Calculated properties

When Ge2(CN2)N2 (Pbca, orthorhombic) is calculated with DFT (r2SCAN), the unit cell volume (28 atoms) is 409.9 Å³.
We ran DFT (PBEsol) on In5Sn (C2/m, monoclinic) and found that its cell volume V is 309.3 Å³, its number of formula units Z is 2 and its volume per atom is 25.77 Å³.
When BaSrAs4O12 (P2/m, monoclinic) is calculated with DFT (PBEsol), the conventional cell volume is 237.0 Å³ and the number of atoms in the cell is 18.
We ran DFT (r2SCAN) on Cr2NiIr2 (C2/m, monoclinic) and found that its unit cell volume (10 atoms) is 129.6 Å³ and its volume per atom is 12.96 Å³.
We ran DFT (PBEsol) on Rb2HOCl (P2_1/m, monoclinic) and found that its volume of the conventional unit cell is 235.3 Å³ and its number of formula units Z is 2.
When Yb2SnTiO6 (P4/mmm, tetragonal) is calculated with MACE-MPA-0 (machine-learned potential), the unit-cell volume is 122.5 Å³ and the number of formula units Z is 1.
When SiGe7 (Amm2, orthorhombic) is calculated with DFT (PBE), the unit cell volume is 373.5 Å³ and the number of formula units Z is 2.
We ran DFT (r2SCAN) on BaAgAlGa2 (C2) and found that its unit-cell volume is 229.4 Å³ and its number of formula units Z is 2.
We ran r²SCAN+D4 on Hg3SeS2 (C2, monoclinic) and found that its volume of the unit cell (12 atoms) is 302.6 Å³ and its volume per atom is 25.22 Å³.
When Er3CuSnS7 (P6_3, hexagonal) is calculated with DFT (r2SCAN), the unit-cell volume (Z = 2) is 501.1 Å³.
We ran PET-MAD-S 1.6 (machine-learned potential) on TiPtSi2 (Pmn21) and found that its volume of the conventional unit cell (8 atoms) is 123.6 Å³.
When LuYFe3Co (R3m, rhombohedral) is calculated with DFT (r2SCAN), the cell volume V (hexagonal axes, Z = 3) is 286.9 Å³.